- cubic ordered GaAs0.875P0.125 (No. 216): r2SCAN vibrational free energy (50 K) 35 meV/atom, vibrational free energy (100 K) 31 meV/atom, vibrational free energy (200 K) 14 meV/atom, vibrational free energy (298 K) -13 meV/atom, vibrational free energy (600 K) -140 meV/atom, vibrational free energy (1000 K) -368 meV/atom
- orthorhombic Y2ZrS5 (No. 62): r2SCAN vibrational free energy (50 K) 39 meV/atom, vibrational free energy (100 K) 36 meV/atom, vibrational free energy (200 K) 22 meV/atom, vibrational free energy (298 K) -3 meV/atom, vibrational free energy (600 K) -119 meV/atom, vibrational free energy (1000 K) -333 meV/atom
- hexagonal Mn3Fe2Si3 (No. 193): r2SCAN vibrational free energy (50 K) 47 meV/atom, vibrational free energy (100 K) 46 meV/atom, vibrational free energy (200 K) 35 meV/atom, vibrational free energy (298 K) 15 meV/atom, vibrational free energy (600 K) -86 meV/atom, vibrational free energy (1000 K) -278 meV/atom